DFT results

formula & symmetry & functional & result \\
\hline
FeY$_8$Sb$_3$Te$_2$Se$_2$ & C2/m, monoclinic & SevenNet-l3i5 (machine-learned potential) & unit cell volume 903.7 Å³; number of atoms in the cell 32 \\
SrGa$_2$H$_6$ (strontium gallium hydride) & R3m, rhombohedral & rVV10 & volume of the conventional unit cell (hexagonal axes) 400.2 Å³; number of atoms in the cell 27; volume per atom 14.82 Å³ \\
AlCl₃ (aluminium trichloride) & R3̄ & PET-OMat-S+D3(BJ) (machine-learned potential) & conventional cell volume (hexagonal axes) 535.0 Å³; number of atoms in the cell 24 \\
Ca-Ni-Al compound CaNiAl$_3$ & P2$_1$/m, monoclinic & r2SCAN & unit-cell volume (10 atoms) 179.3 Å³; volume per atom 17.93 Å³ \\